| Compound | Symmetry | Case | Theory | Result |
|---|---|---|---|---|
| FrNiP | P-1 | - | DFT-HSE06 | computed band gap with spin-orbit coupling 0.00 eV |
| CsSbO2(110) surface | C2/c | terminated by Cs over O, from the bulk band edges | DFT-r2SCAN | surface ionization energy 3.22 eV |
| Na2Ag2NpS4 | C2/m | - | DFT-r2SCAN | field gradient Vzz (Na) 0.91 ×10²¹ V/m²; field gradient's asymmetry (Na) 0.15; quadrupole coupling size (Na) 2.30 MHz; highest NQR line (Na) 1.15 MHz; field gradient Vzz (Ag) -3.56 ×10²¹ V/m²; field gradient's asymmetry (Ag) 0.43 |
| sodium orthotitanate | P-1 | - | DFT-r2SCAN | lattice constant a 5.727 Å; lattice constant b 5.740 Å; lattice constant c 8.653 Å |